Calculated properties

When orthorhombic GeRu₆Si₅ (Pmmm) is calculated with DFT-r2SCAN, the cell length a is 2.927 angstrom, the b is 5.863 angstrom and the unit-cell parameter c is 8.794 angstrom.